Computed values

EuFe$_{2}$Pt$_{4}$Ga$_{6}$ (space group Immm) was studied in PBE+U, where its conventional cell volume (Z = 2) equals 427.2 Å³.

Sn3Si3N8 (space group Pm) was studied in GGA-PBEsol, where its conventional cell volume equals 185.2 Å³, its number of formula units Z equals 1 and its volume per atom equals 13.23 Å³.

Within r²SCAN, RbWN$_{2}$ (space group Fd$\bar{3}$m) is found to have a conventional cell volume of 654.4 Å³ and a number of atoms in the cell of 32.

Within GGA-PBEsol, zirconium disulphide (space group Pbcn) is found to have a conventional cell volume of 786.1 Å³ and a number of formula units Z of 12.

Within r²SCAN, InGaAs2 (space group P4/nmm) is found to have a conventional cell volume of 176.5 Å³ and a number of atoms in the cell of 8.

Within r²SCAN+rVV10, RbInSb$_{2}$Te$_{4}$ (space group R$\bar{3}$m) is found to have a conventional cell volume (hexagonal axes) of 823.7 Å³ and a number of atoms in the cell of 24.

Sn2Ge3Se2Te3 (space group Imm2) was studied in r²SCAN, where its conventional cell volume equals 565.5 Å³ and its number of formula units Z equals 2.

ordered Sc$_{0.5}$In$_{0.5}$N (space group C2/m) was studied in PET-MAD-S 1.6 (machine-learned potential), where its conventional cell volume (16 atoms) equals 191.1 Å³.

Zr$_{4}$Al (space group I4/m) was studied in HISS, where its conventional cell volume equals 219.4 Å³, its number of formula units Z equals 2 and its volume per atom equals 21.94 Å³.

W$_{4}$GaC$_{2}$As (space group P$\bar{6}$m2) was studied in PET-OMAD-S (machine-learned potential), where its conventional cell volume (Z = 1) equals 106.1 Å³.

DyAlCO (space group R$\bar{3}$m) was studied in r²SCAN+rVV10, where its conventional cell volume (hexagonal axes, Z = 6) equals 318.2 Å³.

Within PET-OMAD-S (machine-learned potential), dithallium selenide (space group P$\bar{3}$m1) is found to have a conventional cell volume of 92.52 Å³ and a number of atoms in the cell of 3.

Pd$_{2}$CuAl (space group P4/mmm) was studied in PET-OMAD-S (machine-learned potential), where its conventional cell volume equals 53.57 Å³ and its number of atoms in the cell equals 4.

Within B3LYP, Ga$_{4}$SnS$_{7}$ (space group Pc) is found to have a conventional cell volume (Z = 2) of 606.5 Å³ and a volume per atom of 25.27 Å³.

Ga$_{3}$BN$_{3}$P (space group P3m1) was studied in GGA-PBEsol, where its conventional cell volume equals 92.39 Å³ and its number of atoms in the cell equals 8.

Within r²SCAN+U, KBa2UO5 (space group Immm) is found to have a conventional cell volume (Z = 2) of 355.1 Å³.

W$_{6}$IrAl (space group Pm$\bar{3}$) was studied in GGA-PBEsol, where its conventional cell volume (8 atoms) equals 122.3 Å³ and its volume per atom equals 15.29 Å³.

HfSiAs (space group P4/nmm) was studied in r²SCAN, where its conventional cell volume equals 105.7 Å³ and its number of formula units Z equals 2.

TaTiSi$_{4}$ (space group P2/c) was studied in GGA-PBEsol, where its conventional cell volume equals 168.5 Å³, its number of formula units Z equals 2 and its volume per atom equals 14.04 Å³.

ordered Zr$_{0.8}$Ti$_{0.2}$In (space group P4/mmm) was studied in GGA-PBEsol, where its conventional cell volume equals 207.0 Å³ and its number of atoms in the cell equals 10.

NaCl-type lanthanum monoxide was studied in PET-MAD-S 1.6 (machine-learned potential), where its conventional cell volume equals 136.5 Å³ and its number of atoms in the cell equals 8.

InAlO$_{3}$ (space group R$\bar{3}$c) was studied in PET-OMat-S (machine-learned potential), where its conventional cell volume (hexagonal axes, 30 atoms) equals 308.8 Å³ and its volume per atom equals 10.29 Å³.

Zn4Pd2GaAl (space group P-6m2) was studied in r²SCAN, where its conventional cell volume equals 122.9 Å³ and its number of formula units Z equals 1.

Sn$_{2}$O$_{3}$H$_{2}$ (space group R$\bar{3}$) was studied in HSE06+D3, where its conventional cell volume (hexagonal axes) equals 1218 Å³, its number of atoms in the cell equals 84 and its volume per atom equals 14.50 Å³.